Compound; Space group; Method; Correlation contribution to the cohesive energy [eV per atom]
AsLiMoS; R3m; derived from AFQMC on cohesion (with the RPA's size correction); 3.29